Simulation summary

- Sn2HgSe3 (P-3m1): GGA-PBE unit cell volume (Z = 2) 315.5 Å³